Simulation summary

r²SCAN+DMFT at 600 K with a fixed double counting, paramagnetic, with an assumed rate for phonons gives the Fe-Ru compound FeRu8 (I4/mmm, No. 139) (remark: with mostly assumed scattering) a DMFT resistivity at 600 K of 13 μΩ cm and a thermoelectric power calculated within DMFT at 600 K of 1.2 μV K⁻¹. r²SCAN and r²SCAN+rVV10 predicts that BiAlTeCl4 (I-4, No. 82) has a max. polar LO freq. of 529 cm-1. r2SCAN gives the magnesium nickel boride MgNi3B2 (P6422, No. 181) a vibrational Helmholtz free energy at 50 K of 62 meV per atom, a vibrational Helmholtz free energy at 100 K of 61 meV per atom, a vibrational Helmholtz free energy at 200 K of 52 meV per atom, a vibrational Helmholtz free energy at 298 K of 36 meV per atom, a vibrational Helmholtz free energy at 600 K of -51 meV per atom and a vibrational Helmholtz free energy at 1000 K of -222 meV per atom. r2SCAN predicts that the manganese indium hafnium sulfide MnInHfS3 (Cmcm, No. 63) (300 K) has a 50% thermal conductivity accumulation frequency at 100 nm grain size of 79 cm-1 and a 90% thermal conductivity accumulation frequency at 100 nm grain size of 273 cm-1. r2SCAN predicts that BeCdO2 (I-42d) has a GH of 60.15 GPa, a Young's modulus (Voigt–Reuss–Hill average) of 159.3 GPa, an elastic constant C11 of 258.8 GPa, an elastic constant C12 of 124.0 GPa and an elastic constant C13 of 131.8 GPa. r²SCAN shifted to the HSE06 gap gives the francium chromium selenide FrCr5Se8 (C2/m, No. 12) a refractive index at 8° from [001] at a wavelength of 589 nm of 2.93, a refractive index nb at 589 nm of 3.30 and an index of refraction at 589 nm approximately perpendicular to the bc-plane of 3.51. r2SCAN predicts that the Co-Ir compound Co6Ir (C2/m, No. 12) has a ρ of 11.20 g/cm^3, an atomization energy per atom of 5.05 eV atom⁻¹ and a N(EF) of 0.68 per eV per atom. HSE06 gives the protactinium tin iodide PaSnI6 (C2/m, No. 12) a calculated Eg^dir of 2.79 eV.